Q: What does r2SCAN+U give for SrCrF4 [I4/mcm] (at 300 K)?
A: The intragranular κ_lat along the a axis (grain size 100 nm) is 2.7 W/m-K, the b-axis lattice thermal conductivity of a single 100 nm grain is 2.7 W/m-K and the phonon thermal conductivity in the c direction inside one 100 nm grain is 2.9 W/m-K.

Q: What does HSE06 give for the strontium platinum oxide SrPtO₃ [P6₃mc]?
A: The computed min. direct gap is 3.901 eV.

Task: estimate the PET-MAD-S 1.6 (machine-learned potential) result for Mg₂ZnSeTe₂ [I4̄m2].
Answer: V/N 29.4 Å³ per atom

Q: What does HSE06 with spin–orbit coupling give for electron transport in SrB₂C₂ [I4/mcm]?
A: The S (900 K, doping 1e+19 cm⁻³) is -436 uV/K, the S (900 K, doping 1e+20 cm⁻³) is -254 uV/K and the S (900 K, doping 1e+21 cm⁻³) is -104 uV/K.

Task: estimate the r2SCAN result for Pd5AuIn4 [P4/mmm].
Answer: modulus of rigidity (G) 30.8 GPa, tensile modulus 86.1 GPa, ν 0.40, mass density 11.5 g/cm³, bulk modulus 140 GPa and universal elastic anisotropy index 5.4

Task: estimate the r2SCAN+rVV10 result for C₈H₁₈N₂S [P1̄].
Answer: elastic constant C11 16.5 GPa, elastic constant C12 5.8 GPa, elastic constant C13 3.9 GPa, elastic constant C22 22.2 GPa, elastic constant C23 3.8 GPa and elastic constant C33 17.7 GPa

Task: estimate the HSE06+D3 result for tellurium(IV) chloride (TeCl₄) [C2/c].
Answer: cell parameter a 16.782 Å, cell parameter along the b axis 10.406 Å, lattice parameter c 14.979 Å and β 116.83 degrees

Task: estimate the r2SCAN+U result for the strontium nickel ruthenium oxide Sr₂NiRuO₆ [Fm3̄m].
Answer: V/N 12.0 Å³ per atom